First-principles data

Crystal	Symmetry	Case	Functional	Result
MgPd₂PtO₆	Cmmm	substitutional Al impurity at the Mg site (AlMg)	HSE06	(+/0) charge transition level above the VBM 0.47 eV; donor ionization energy (+/0) 0.02 eV
V₉O₂₂	P2₁	-	r²SCAN+U shifted to the HSE06 gap	computed absorption threshold measured from the band-gap energy 0.02 eV; energy at which direct absorption first reaches 10 per micrometre 2.68 eV; linear absorption coefficient (direct transitions, 589 nm) 2.2 per μm; ideal solar cell efficiency η (thickness L = 0.5 μm, direct absorption) 20.1 %